Computed values

Calculations on Sc₂GeTe (P6₃/mmc) with r2SCAN meta-GGA yield an imaginary part of the dielectric constant due to interband transitions at 0.5 eV of 4.4, an imaginary part of the dielectric constant due to interband transitions at 0.75 eV of 8.5, an imaginary part of the dielectric constant due to interband transitions at 1 eV of 16, an imaginary part of the dielectric constant due to interband transitions at 1.25 eV of 15, an imaginary part of the dielectric constant due to interband transitions at 1.5 eV of 17 and an imaginary part of the dielectric constant due to interband transitions at 2 eV of 15.

Calculations on Y₂Ni₂Ag (P4/mbm) with r2SCAN meta-GGA yield an imaginary part of the dielectric constant due to interband transitions at 0.5 eV of 76, an imaginary part of the dielectric constant due to interband transitions at 0.75 eV of 48, an imaginary part of the dielectric constant due to interband transitions at 1 eV of 37, an imaginary part of the dielectric constant due to interband transitions at 1.25 eV of 29, an imaginary part of the dielectric constant due to interband transitions at 1.5 eV of 27 and an imaginary part of the dielectric constant due to interband transitions at 2 eV of 19.

Calculations on Bi₂SbAs (R3̄m) with r²SCAN+rVV10 yield an imaginary part of the dielectric constant due to interband transitions at 0.5 eV of 877, an imaginary part of the dielectric constant due to interband transitions at 0.75 eV of 276, an imaginary part of the dielectric constant due to interband transitions at 1 eV of 95, an imaginary part of the dielectric constant due to interband transitions at 1.25 eV of 39, an imaginary part of the dielectric constant due to interband transitions at 1.5 eV of 19 and an imaginary part of the dielectric constant due to interband transitions at 2 eV of 6.4.

With r2SCAN meta-GGA, we obtain for VRh₃ (P6₃/mmc) an imaginary part of the dielectric constant due to interband transitions at 0.5 eV of 52, an imaginary part of the dielectric constant due to interband transitions at 0.75 eV of 46, an imaginary part of the dielectric constant due to interband transitions at 1 eV of 42, an imaginary part of the dielectric constant due to interband transitions at 1.25 eV of 45, an imaginary part of the dielectric constant due to interband transitions at 1.5 eV of 63 and an imaginary part of the dielectric constant due to interband transitions at 2 eV of 75.

Calculations on LaPdGa₁₁ (C2/m) with r2SCAN meta-GGA yield an imaginary part of the dielectric constant due to interband transitions at 0.5 eV of 160, an imaginary part of the dielectric constant due to interband transitions at 0.75 eV of 123, an imaginary part of the dielectric constant due to interband transitions at 1 eV of 86, an imaginary part of the dielectric constant due to interband transitions at 1.25 eV of 67, an imaginary part of the dielectric constant due to interband transitions at 1.5 eV of 54 and an imaginary part of the dielectric constant due to interband transitions at 2 eV of 31.

With r2SCAN meta-GGA, we obtain for TaNbB₄ (Immm) an imaginary part of the dielectric constant due to interband transitions at 0.5 eV of 77, an imaginary part of the dielectric constant due to interband transitions at 0.75 eV of 34, an imaginary part of the dielectric constant due to interband transitions at 1 eV of 25, an imaginary part of the dielectric constant due to interband transitions at 1.25 eV of 19, an imaginary part of the dielectric constant due to interband transitions at 1.5 eV of 17 and an imaginary part of the dielectric constant due to interband transitions at 2 eV of 18.

With r2SCAN meta-GGA, we obtain for CaZrB₄ (P6/mmm) an imaginary part of the dielectric constant due to interband transitions at 0.5 eV of 2.8, an imaginary part of the dielectric constant due to interband transitions at 0.75 eV of 6.1, an imaginary part of the dielectric constant due to interband transitions at 1 eV of 8.5, an imaginary part of the dielectric constant due to interband transitions at 1.25 eV of 14, an imaginary part of the dielectric constant due to interband transitions at 1.5 eV of 13 and an imaginary part of the dielectric constant due to interband transitions at 2 eV of 9.0.

With r²SCAN+rVV10, we obtain for In₂BiSe (I4₁/amd) an imaginary part of the dielectric constant due to interband transitions at 3 eV of 17 and an imaginary part of the dielectric constant due to interband transitions at 5 eV of 5.3.

Calculations on Cu₃Al (I4/mmm) with r2SCAN meta-GGA yield an imaginary part of the dielectric constant due to interband transitions at 3 eV of 13 and an imaginary part of the dielectric constant due to interband transitions at 5 eV of 7.1.

Calculations on HfCoRu₂B (P4/mmm) with r2SCAN meta-GGA yield an imaginary part of the dielectric constant due to interband transitions at 0.5 eV of 28, an imaginary part of the dielectric constant due to interband transitions at 0.75 eV of 28, an imaginary part of the dielectric constant due to interband transitions at 1 eV of 18, an imaginary part of the dielectric constant due to interband transitions at 1.25 eV of 17, an imaginary part of the dielectric constant due to interband transitions at 1.5 eV of 17 and an imaginary part of the dielectric constant due to interband transitions at 2 eV of 18.

With r2SCAN meta-GGA, we obtain for SrAg5Al2 (Immm) an imaginary part of the dielectric constant due to interband transitions at 0.5 eV of 76, an imaginary part of the dielectric constant due to interband transitions at 0.75 eV of 49, an imaginary part of the dielectric constant due to interband transitions at 1 eV of 40, an imaginary part of the dielectric constant due to interband transitions at 1.25 eV of 26, an imaginary part of the dielectric constant due to interband transitions at 1.5 eV of 18 and an imaginary part of the dielectric constant due to interband transitions at 2 eV of 7.8.

With r2SCAN meta-GGA, we obtain for Rh₅Sn (Cmmm) an imaginary part of the dielectric constant due to interband transitions at 3 eV of 16 and an imaginary part of the dielectric constant due to interband transitions at 5 eV of 5.7.

With r2SCAN meta-GGA, we obtain for LaScNi₂As₂ (P3̄m1) an imaginary part of the dielectric constant due to interband transitions at 3 eV of 11 and an imaginary part of the dielectric constant due to interband transitions at 5 eV of 6.7.

With r2SCAN meta-GGA, we obtain for YZr₃C₂S₂ (P3m1) an imaginary part of the dielectric constant due to interband transitions at 3 eV of 9.9 and an imaginary part of the dielectric constant due to interband transitions at 5 eV of 7.4.

With r2SCAN meta-GGA, we obtain for CaLaMgZn (P4mm) an imaginary part of the dielectric constant due to interband transitions at 0.5 eV of 74, an imaginary part of the dielectric constant due to interband transitions at 0.75 eV of 62, an imaginary part of the dielectric constant due to interband transitions at 1 eV of 29, an imaginary part of the dielectric constant due to interband transitions at 1.25 eV of 25, an imaginary part of the dielectric constant due to interband transitions at 1.5 eV of 22 and an imaginary part of the dielectric constant due to interband transitions at 2 eV of 16.

With r2SCAN meta-GGA, we obtain for YMgIn₂ (P4/mmm) an imaginary part of the dielectric constant due to interband transitions at 0.5 eV of 22, an imaginary part of the dielectric constant due to interband transitions at 0.75 eV of 21, an imaginary part of the dielectric constant due to interband transitions at 1 eV of 18, an imaginary part of the dielectric constant due to interband transitions at 1.25 eV of 21, an imaginary part of the dielectric constant due to interband transitions at 1.5 eV of 34 and an imaginary part of the dielectric constant due to interband transitions at 2 eV of 34.

Calculations on CaRu₂SiP (I4mm) with r2SCAN meta-GGA yield an imaginary part of the dielectric constant due to interband transitions at 3 eV of 8.7 and an imaginary part of the dielectric constant due to interband transitions at 5 eV of 8.6.

Calculations on LaCo₂Ga₉ (P6/mmm) with r2SCAN meta-GGA yield an imaginary part of the dielectric constant due to interband transitions at 0.5 eV of 50, an imaginary part of the dielectric constant due to interband transitions at 0.75 eV of 26, an imaginary part of the dielectric constant due to interband transitions at 1 eV of 34, an imaginary part of the dielectric constant due to interband transitions at 1.25 eV of 44, an imaginary part of the dielectric constant due to interband transitions at 1.5 eV of 50 and an imaginary part of the dielectric constant due to interband transitions at 2 eV of 35.

Calculations on SrPdAu2 (R-3m) with r2SCAN meta-GGA yield an imaginary part of the dielectric constant due to interband transitions at 3 eV of 9.1 and an imaginary part of the dielectric constant due to interband transitions at 5 eV of 4.2.

With r2SCAN meta-GGA, we obtain for CaMg₂Ir (Pnma) an imaginary part of the dielectric constant due to interband transitions at 3 eV of 9.1 and an imaginary part of the dielectric constant due to interband transitions at 5 eV of 4.0.

With r2SCAN meta-GGA, we obtain for LaRh2B2 (Fddd) an imaginary part of the dielectric constant due to interband transitions at 3 eV of 15 and an imaginary part of the dielectric constant due to interband transitions at 5 eV of 9.0.

With r2SCAN meta-GGA, we obtain for Hf₃CTe (Cmcm) an imaginary part of the dielectric constant due to interband transitions at 0.5 eV of 53, an imaginary part of the dielectric constant due to interband transitions at 0.75 eV of 58, an imaginary part of the dielectric constant due to interband transitions at 1 eV of 40, an imaginary part of the dielectric constant due to interband transitions at 1.25 eV of 32, an imaginary part of the dielectric constant due to interband transitions at 1.5 eV of 24 and an imaginary part of the dielectric constant due to interband transitions at 2 eV of 17.

With r2SCAN meta-GGA, we obtain for Ni3ZnB2 (C2/m) an imaginary part of the dielectric constant due to interband transitions at 3 eV of 14 and an imaginary part of the dielectric constant due to interband transitions at 5 eV of 9.1.

Calculations on La₂Cu₃AgGa₄ (P4̄m2) with r2SCAN meta-GGA yield an imaginary part of the dielectric constant due to interband transitions at 0.5 eV of 73, an imaginary part of the dielectric constant due to interband transitions at 0.75 eV of 40, an imaginary part of the dielectric constant due to interband transitions at 1 eV of 27, an imaginary part of the dielectric constant due to interband transitions at 1.25 eV of 22, an imaginary part of the dielectric constant due to interband transitions at 1.5 eV of 20 and an imaginary part of the dielectric constant due to interband transitions at 2 eV of 14.

Calculations on Mg₂Pt₉Sb (P4/mmm) with r2SCAN meta-GGA yield an imaginary part of the dielectric constant due to interband transitions at 3 eV of 17 and an imaginary part of the dielectric constant due to interband transitions at 5 eV of 6.6.

Calculations on MoRhIr₆ (P6̄m2) with r2SCAN meta-GGA yield an imaginary part of the dielectric constant due to interband transitions at 0.5 eV of 160, an imaginary part of the dielectric constant due to interband transitions at 0.75 eV of 87, an imaginary part of the dielectric constant due to interband transitions at 1 eV of 64, an imaginary part of the dielectric constant due to interband transitions at 1.25 eV of 44, an imaginary part of the dielectric constant due to interband transitions at 1.5 eV of 36 and an imaginary part of the dielectric constant due to interband transitions at 2 eV of 37.

With r²SCAN+rVV10, we obtain for Cu2GeTe2 (C2/c) an imaginary part of the dielectric constant due to interband transitions at 0.5 eV of 0.10, an imaginary part of the dielectric constant due to interband transitions at 0.75 eV of 10, an imaginary part of the dielectric constant due to interband transitions at 1 eV of 22, an imaginary part of the dielectric constant due to interband transitions at 1.25 eV of 28, an imaginary part of the dielectric constant due to interband transitions at 1.5 eV of 28 and an imaginary part of the dielectric constant due to interband transitions at 2 eV of 18.

Calculations on Dy2B4C (Immm) with r2SCAN meta-GGA yield an imaginary part of the dielectric constant due to interband transitions at 3 eV of 8.6 and an imaginary part of the dielectric constant due to interband transitions at 5 eV of 6.4.

Calculations on ZrBeCd (Cmcm) with r2SCAN meta-GGA yield an imaginary part of the dielectric constant due to interband transitions at 3 eV of 12 and an imaginary part of the dielectric constant due to interband transitions at 5 eV of 6.8.

With r2SCAN meta-GGA, we obtain for Sr₂AgGa₅ (Cmcm) an imaginary part of the dielectric constant due to interband transitions at 3 eV of 15 and an imaginary part of the dielectric constant due to interband transitions at 5 eV of 4.6.

With r2SCAN meta-GGA, we obtain for Zr2Pt2In (P42/mnm) an imaginary part of the dielectric constant due to interband transitions at 0.5 eV of 51, an imaginary part of the dielectric constant due to interband transitions at 0.75 eV of 43, an imaginary part of the dielectric constant due to interband transitions at 1 eV of 38, an imaginary part of the dielectric constant due to interband transitions at 1.25 eV of 34, an imaginary part of the dielectric constant due to interband transitions at 1.5 eV of 26 and an imaginary part of the dielectric constant due to interband transitions at 2 eV of 22.

Calculations on Ta3V3C (Fd-3m) with r2SCAN meta-GGA yield an imaginary part of the dielectric constant due to interband transitions at 3 eV of 18 and an imaginary part of the dielectric constant due to interband transitions at 5 eV of 12.